Simulation summary

Formula & System & Functional & Surface energy σ [J m⁻²] & experiment \\
\hline
cubic cerium(IV) oxide(111) slab & thickness t = 9.3 Å & DFT (PBEsol) & 0.81 & CeO2 (Fm-3m): mean surface energy 0.86 J/m² (surface enthalpy, hydrated surface, averaged over facets, calorimetry on nanoparticles) \\